First-principles data

At the TASK level, monoclinic NaAgGe2H6 in Pm shows a calculated minimum direct energy gap of 3.232 eV.
At the GW (G0W0 from HSE06) level, monoclinic Sc2Te2Se in Cc (applied [010]–[001] shear of +3%) shows a calculated minimum direct energy gap of 1.749 eV.